Computed values

formula & symmetry & system & theory & remark & metastable (-2/-3) CTL above the VBM [eV] \\
\hline
monoclinic hafnia & P2$_{1}$/c, monoclinic & titanium-vacancy pair (Ti$_{\mathrm{Hf}}$–V$_{\mathrm{Hf}}$) & r2SCAN & the host may rearrange around Ti_Hf–v_Hf(-2); Ti_Hf–v_Hf can rearrange into a lower defect & 1.34 \\